First-principles data

- Ca3Ag3SiP2 (P-62m): DFT-r2SCAN C11 114 GPa, C12 41.7 GPa, C13 52.6 GPa, C33 128 GPa, C44 54.0 GPa
- orthorhombic TiNb₃C₄ (Cmmm, No. 65): DFT-r2SCAN C11 572 GPa, C12 131 GPa, C13 195 GPa, C22 645 GPa, C23 129 GPa, C33 577 GPa
- monoclinic La₄Pt₂In₅ (P2/m, No. 10): DFT-r2SCAN C46 1.7 GPa
- Nb3Ag (Cmmm): DFT-r2SCAN C11 221 GPa, C12 133 GPa, C13 120 GPa, C22 242 GPa, C23 95.2 GPa, C33 245 GPa
- tetragonal LaIr₂Ge (I4₁/amd, No. 141): DFT-r2SCAN C11 240 GPa, C12 97.3 GPa, C13 127 GPa, C33 259 GPa, C44 51.3 GPa, C66 75.0 GPa
- monoclinic Cu₂HgSiTe₃Se (Cm, No. 8): r²SCAN+rVV10 C46 -1.1 GPa
- monoclinic Ca₈ZnGa₂ (C2/m, No. 12): DFT-r2SCAN C46 -0.2 GPa
- WCr2 (Fd-3m): DFT-r2SCAN C11 342 GPa, C12 273 GPa, C44 131 GPa
- rhombohedral Y₄Cu₃Ga (R3̄m, No. 166): DFT-r2SCAN C11 121 GPa, C12 54.3 GPa, C13 46.3 GPa, C33 124 GPa, C44 33.0 GPa, C14 -6.1 GPa
- monoclinic C₁₀H₈I₂N₂O₂Pb (C2/c, No. 15): r²SCAN+rVV10 C46 0.4 GPa
- orthorhombic BaCeS₃ (Pnma, No. 62): r²SCAN+rVV10 C44 20.7 GPa, C55 29.8 GPa, C66 26.0 GPa
- triclinic CdGe₂O₅ (P1̄, No. 2): DFT-r2SCAN C45 14.4 GPa, C46 5.9 GPa, C56 15.1 GPa
- triclinic NaBi₃V₂O₁₀ (P1, No. 1): DFT-r2SCAN C45 6.2 GPa, C46 -2.7 GPa, C56 -8.4 GPa
- rhombohedral Sc₂Fe₃Co (R3̄m, No. 166): DFT-r2SCAN C11 226 GPa, C12 74.6 GPa, C13 74.9 GPa, C33 246 GPa, C44 76.5 GPa, C14 15.7 GPa
- SeF (P1): r²SCAN+rVV10 C11 52.1 GPa, C12 5.8 GPa, C13 11.6 GPa, C22 19.9 GPa, C23 6.4 GPa, C33 16.6 GPa
- monoclinic Sc₄GeSe₂S (P2/m, No. 10): DFT-r2SCAN C46 18.8 GPa
- monoclinic Sc₆PS₅ (C2/m, No. 12): DFT-r2SCAN C11 179 GPa, C12 55.6 GPa, C13 70.1 GPa, C22 176 GPa, C23 71.0 GPa, C33 159 GPa
- triclinic CdC₁₂N₂H₁₀Br₂ (P1̄, No. 2): r²SCAN+rVV10 C45 6.6 GPa, C46 5.4 GPa, C56 -0.4 GPa
- orthorhombic Hf₃Ru₄Ga (Pmmm, No. 47): DFT-r2SCAN C11 379 GPa, C12 133 GPa, C13 131 GPa, C22 324 GPa, C23 175 GPa, C33 329 GPa
- rhombohedral Ni₂PdTiO₆ (R3, No. 146): r²SCAN+U C15 14.8 GPa
- cubic La₄PS₃ (Pm3̄m, No. 221): r²SCAN+rVV10 C11 206 GPa, C12 25.4 GPa, C44 29.6 GPa
- orthorhombic elemental gallium (Cmcm, No. 63): DFT-r2SCAN C44 35.6 GPa, C55 6.1 GPa, C66 42.0 GPa
- orthorhombic Sm₂Ni₂In (Cmmm, No. 65): DFT-r2SCAN C44 40.2 GPa, C55 43.9 GPa, C66 52.5 GPa
- triclinic C₁₅H₁₉ClO₃ (P1̄, No. 2): r²SCAN+rVV10 C45 1.0 GPa, C46 1.6 GPa, C56 0.7 GPa